Calculated properties

CuBa₂AsP (No. 59) | r2SCAN+rVV10 (remark: elastically unstable) | stiffness matrix element C44: 25.2 GPa | stiffness matrix element C55: -2.9 GPa | stiffness matrix element C66: 23.2 GPa
Ta₂P (No. 58) | r2SCAN meta-GGA | stiffness matrix element C44: 151 GPa | stiffness matrix element C55: 133 GPa | stiffness matrix element C66: 92.1 GPa
Ga₂Au₃Y (No. 12) | r2SCAN meta-GGA | stiffness matrix element C44: 33.2 GPa | stiffness matrix element C55: 18.6 GPa | stiffness matrix element C66: 48.8 GPa | stiffness matrix element C15: -2.6 GPa | stiffness matrix element C25: -7.2 GPa | stiffness matrix element C35: 15.7 GPa
Ga₄Pt₃PdLa₂ (No. 115) | r2SCAN meta-GGA (remark: elastically unstable) | stiffness matrix element C11: 166 GPa | stiffness matrix element C12: 85.3 GPa | stiffness matrix element C13: 115 GPa | stiffness matrix element C33: 154 GPa | stiffness matrix element C44: 35.0 GPa | stiffness matrix element C66: -4.7 GPa
C₉H₁₀N₄O (No. 2) | r2SCAN+rVV10 | stiffness matrix element C11: 30.7 GPa | stiffness matrix element C12: 12.7 GPa | stiffness matrix element C13: 22.5 GPa | stiffness matrix element C22: 11.3 GPa | stiffness matrix element C23: 11.7 GPa | stiffness matrix element C33: 43.7 GPa
ordered Mg₀.₅Cd₀.₅Se (No. 8) | r2SCAN+rVV10 and r2SCAN | stiffness matrix element C46: -0.4 GPa
Sn₃Te₂Se (No. 71) | r2SCAN+rVV10 | stiffness matrix element C11: 91.0 GPa | stiffness matrix element C12: 5.1 GPa | stiffness matrix element C13: 53.0 GPa | stiffness matrix element C22: 134 GPa | stiffness matrix element C23: 3.9 GPa | stiffness matrix element C33: 90.2 GPa
TiCr₂O₅ (No. 63) | r2SCAN+U | stiffness matrix element C44: 115 GPa | stiffness matrix element C55: 99.7 GPa | stiffness matrix element C66: 45.5 GPa